{"formula": "tetragonal ZnV₂O₄", "sg": "I4₁/a, No. 88", "case": "Vac_V×, V-rich", "xc": "r2SCAN+U", "change in net magnetic moment [Bohr magnetons]": 1}
{"formula": "grossite (CaAl₄O₇)", "case": "inner-shell 2p electrons of Al atoms, reference: aluminium, in space group 225", "xc": "r2SCAN", "EB referred to the valence-band maximum (VBM) [eV]": 71.91, "BE shift [eV]": -0.79, "initial-state shift [eV]": -3.57, "final-state screening contribution to the chemical shift [eV]": 2.77}